{"compound": "Co1 Fe1 O8 P2", "space_group": "#1", "method": "r²SCAN+U", "volume of the unit cell (Z = 3) [Å³]": 423.0}
{"compound": "Ba1 Be1 N3 Pu1", "space_group": "#11", "method": "DFT (r2SCAN)", "unit cell volume [Å³]": 184.9, "number of formula units Z": 2}
{"compound": "alpha-quartz germanium dioxide", "space_group": "#154", "method": "DFT (PBE)", "volume of the unit cell (Z = 3) [Å³]": 129.6}
{"compound": "Ga5P4Sb", "space_group": "I-4", "method": "r²SCAN+D4", "volume of the conventional unit cell [Å³]": 429.1, "number of formula units Z": 2, "volume per atom [Å³]": 21.46}
{"compound": "Mg1 Sc1 Y2", "space_group": "#123", "method": "hybrid DFT (HSE06)", "conventional cell volume (4 atoms) [Å³]": 115.6}
{"compound": "Cs5 F4 I1", "space_group": "#12", "method": "r²SCAN+rVV10", "volume of the conventional unit cell (20 atoms) [Å³]": 641.6}
{"compound": "Zr3TeS2", "space_group": "R32", "method": "DFT (r2SCAN)", "unit cell volume (hexagonal axes, Z = 3) [Å³]": 363.3, "volume per atom [Å³]": 20.18}
{"compound": "Al1 Bi1 Sc2 Te5", "space_group": "#6", "method": "r²SCAN+rVV10", "unit cell volume (Z = 6) [Å³]": 1699}
{"compound": "hcp cobalt", "space_group": "#194", "method": "SevenNet-0 (machine-learned potential)", "volume of the unit cell [Å³]": 21.56, "number of atoms in the cell": 2}
{"compound": "Cu3 In1", "space_group": "#139", "method": "DFT (PBEsol)", "volume of the conventional unit cell [Å³]": 108.8, "number of formula units Z": 2}
{"compound": "Be2Ni3O8", "space_group": "R-3m", "method": "r²SCAN+U+rVV10", "unit cell volume (hexagonal axes) [Å³]": 321.0, "number of atoms in the cell": 39}
{"compound": "Pb1 S3 Ti1", "space_group": "#99", "method": "DFT (PBEsol)", "conventional cell volume [Å³]": 114.5, "number of atoms in the cell": 5}